DFT results

CsLi<sub>3</sub>Mn<sub>4</sub>Sb<sub>4</sub> (cesium lithium manganese antimonide) in I4mm; r²SCAN+rVV10; volume: 24 Å³ per atom